Simulation summary

NASICON-type CuTi$_2$(PO$_4$)$_3$ / DFT (r2SCAN) / avg. Bader vol. (Cu): 13.5 Å3 / avg. Bader vol. (Ti): 6.8 Å3 / avg. Bader vol. (P): 2.8 Å3 / avg. Bader vol. (O): 15.2 Å3
Mg3PdAu2 (space group P4/mmm) / DFT (r2SCAN) / avg. Bader vol. (Mg): 5.6 Å3 / avg. Bader vol. (Pd): 26.7 Å3 / avg. Bader vol. (Au): 28.9 Å3
BaPt$_4$In$_6$ (space group P$\bar{6}$m2, No. 187) / DFT (r2SCAN) / avg. Bader vol. (Ba): 25.8 Å3 / avg. Bader vol. (Pt): 24.4 Å3 / avg. Bader vol. (In): 18.9 Å3
Ra2CmSbO6 (space group Fm-3m) / DFT (r2SCAN) / avg. Bader vol. (Ra): 26.0 Å3 / ⟨V$_{Bader}$⟩(Cm): 16.3 Å3 / avg. Bader vol. (Sb): 9.0 Å3 / avg. Bader vol. (O): 14.0 Å3
Ag2MgF4 (space group I4/mmm) / DFT (r2SCAN) / avg. Bader vol. (Ag): 18.9 Å3 / avg. Bader vol. (Mg): 4.2 Å3 / avg. Bader vol. (F): 12.5 Å3
YHfIr (space group Pnma, No. 62) / DFT (r2SCAN) / avg. Bader vol. (Y): 16.0 Å3 / avg. Bader vol. (Hf): 16.2 Å3 / avg. Bader vol. (Ir): 33.9 Å3
Sc6GeAs2Te3 (space group C2/m) / DFT (r2SCAN) / avg. Bader vol. (Sc): 11.8 Å3 / avg. Bader vol. (Ge): 31.9 Å3 / avg. Bader vol. (As): 31.4 Å3 / avg. Bader vol. (Te): 37.0 Å3
NaAs$_4$O$_6$Br (space group Pnma, No. 62) / r²SCAN+rVV10 / avg. Bader vol. (Na): 8.6 Å3 / avg. Bader vol. (As): 16.5 Å3 / avg. Bader vol. (O): 14.6 Å3 / avg. Bader vol. (Br): 33.5 Å3